* MgAu$_{3}$ [No. 194]: DFT-r2SCAN cell volume (8 atoms) 138.4 Å³